{"formula": "CsRb2Na3Bi2", "sg": "R-3m", "xc": "revTPSS", "formation energy [eV per atom]": -0.35}
{"formula": "rhombohedral Hf4MnIr2", "sg": "R-3m", "xc": "r2SCAN meta-GGA", "nearest neighbours (Hf–Ir) [Å]": 2.76, "nearest neighbours (Hf–Mn) [Å]": 2.76}
{"formula": "(112) tetragonal Sr2ZnAl7 surface", "sg": "P-4m2", "xc": "r2SCAN meta-GGA", "work function [eV]": 3.81}
{"formula": "Dy2OS2", "sg": "P21/c", "case": "at 600 K", "xc": "r2SCAN meta-GGA", "frequency below which heat is carried in 100 nm grains (50%) [cm-1]": 53, "frequency below which heat is carried in 100 nm grains (90%) [cm-1]": 157}
{"formula": "Y3NiAl3Ge2", "sg": "P-62m", "xc": "r2SCAN meta-GGA", "rms displacement along one axis at 298 K (Y) [Å]": 0.073, "rms displacement along one axis at 298 K (Ni) [Å]": 0.086, "rms displacement along one axis at 298 K (Al) [Å]": 0.083, "rms displacement along one axis at 298 K (Ge) [Å]": 0.076}
{"formula": "orthorhombic Nb2B", "sg": "Cmcm", "case": "spin-orbit: if heavy", "xc": "r2SCAN with the coupling to phonons", "Sommerfeld coefficient γ in r2SCAN, with any correction for spin-orbit coupling [mJ/(mol K²)]": 6.04}
{"formula": "Rb2S (110) (Fm-3m) on a BN (110) (F-43m) substrate", "xc": "r2SCAN+rVV10", "work of separation [J/m²]": 0.47, "shortest distance across [Å]": 1.97, "interface dipole [eV]": -2.02}
{"formula": "cubic PtIn4", "sg": "Pm-3m", "xc": "PET-OMat-S (machine-learned potential)", "volume [Å³ per atom]": 28.7}
{"formula": "Zn3S2Se", "sg": "Pmn21", "xc": "GGA-PBEsol", "calculated smallest direct gap [eV]": 1.536}
{"formula": "I4/m Ti5Te4(110) on P2/c InTaO4(010)", "xc": "r2SCAN+rVV10 with HSE06 band edges", "remark": "this method failed a lab check: a barrier's change between two metals on one substrate", "electron barrier [eV]": 1.05, "hole barrier [eV]": 4.31}
{"formula": "tetragonal Cs2MnF5", "sg": "P4/mmm", "xc": "r2SCAN+U", "largest atomic moment [μB]": 3.29, "magnetisation [T]": 0.00, "lead of parallel spins over the best other order [meV per magnetic atom]": -38}
{"formula": "tetragonal YCo2GeSi", "sg": "I4mm", "xc": "r2SCAN meta-GGA", "plasma frequency [eV]": 3.97, "rms Fermi velocity [×10⁵ m/s]": 4.55, "resistivity times mean free path [×10⁻¹⁶ Ω m²]": 15.2, "lowest plasma frequency [eV]": 3.32, "highest plasma frequency [eV]": 5.03, "resistivity times mean free path along best axis [×10⁻¹⁶ Ω m²]": 10.7}
{"formula": "orthorhombic Sr2LaIr", "sg": "Amm2", "xc": "r2SCAN+rVV10", "layer spacing in the crystal [Å]": 8.93, "shortest contact between layers [Å]": 4.37}
{"formula": "PtNiZn3", "sg": "C2/c", "case": "(001) surface, 8.6 Å film", "xc": "HSE06 hybrid DFT", "calculated band gap [eV]": 0.00}
{"formula": "monoclinic InSbTe2", "sg": "C2/m", "case": "at 1 GPa", "xc": "r2SCAN meta-GGA", "longest distance from Te to its first shell of neighbours [Å]": 3.509, "change in volume [%]": -3.759}
{"formula": "monoclinic Ba2LaSbO6", "sg": "C2/m", "case": "at 300 K", "xc": "r2SCAN meta-GGA", "lattice thermal conductivity within one 100 nm grain (a) [W/(m K)]": 1.3, "lattice thermal conductivity within one 100 nm grain (b) [W/(m K)]": 1.4, "lattice thermal conductivity within one 100 nm grain (c) [W/(m K)]": 1.4}